DFT results

formula	space group	method	net spin moment [μB per atom]
cubic Mg₂₄Zr₅	I4̄3m	DFT-r2SCAN	0.17